Compound  Space group  Theory  Cell volume V (24 atoms) [Å³]
BaSr₂ONF  #62  HSE06  465.8